Compound	Case	Theory	Remark	Result
amorphous Al2O3	Na on Al's site, mean over sites	HSE	this method missed its lab check; a learned potential made the glass; only 1 of 6 sites gave a value	vertical trap level above the valence band edge for q = -2 → -1 0.52 eV; E_CBM − ε_vert(-2→-1) 5.04 eV
amorphous Ta2O5	interstitial Zn atom (Zn_i), arithmetic mean over sites	HSE	this method missed its lab check; a learned potential made the glass	vertical trap level above the valence band edge for q = 0 → +1 2.03 eV; E_CBM − ε_vert(0→+1) 2.85 eV
amorphous Si2N2O	Cl substituting for O (Cl_O), arithmetic mean over sites	HSE	this method missed its lab check in oxides; a learned potential made the glass; often inside a band	vertical trap level above the valence band edge for q = 0 → -1 4.41 eV; E_CBM − ε_vert(0→-1) 0.28 eV
amorphous La2Si2O7	Ce substituting for La (Ce_La), arithmetic mean over sites	HSE	this method missed its lab check; a learned potential made the glass	vertical trap level above the valence band edge for q = +1 → 0 3.56 eV; E_CBM − ε_vert(+1→0) 2.27 eV; vertical trap level above the valence band edge for q = 0 → +1 0.73 eV; E_CBM − ε_vert(0→+1) 5.11 eV
amorphous HfAl2O5	Mg on Hf's site, mean over sites	HSE	this method missed its lab check; a learned potential made the glass; only 1 of 6 sites gave a value	vertical trap level above the valence band edge for q = -2 → -1 0.33 eV; E_CBM − ε_vert(-2→-1) 5.18 eV
amorphous ZrO2	Gd substituting for Zr (Gd_Zr), arithmetic mean over sites	HSE	this method missed its lab check; a learned potential made the glass; only 2 of 6 sites gave a value	vertical trap level above the valence band edge for q = -1 → 0 0.05 eV; E_CBM − ε_vert(-1→0) 5.27 eV
amorphous SiO2	C substituting for O (C_O), arithmetic mean over sites	HSE	this method missed its lab check; a learned potential made the glass; HSE06 spreads holes too much in silica; often inside a band	vertical trap level above the valence band edge for q = +1 → +2 -0.72 eV; E_CBM − ε_vert(+1→+2) 8.21 eV; vertical trap level above the valence band edge for q = -1 → -2 8.00 eV; E_CBM − ε_vert(-1→-2) -0.51 eV
amorphous WO3	Ti substituting for W (Ti_W), arithmetic mean over sites	HSE	this method missed its lab check; a learned potential made the glass	vertical trap level above the valence band edge for q = -1 → -2 3.21 eV; E_CBM − ε_vert(-1→-2) 0.56 eV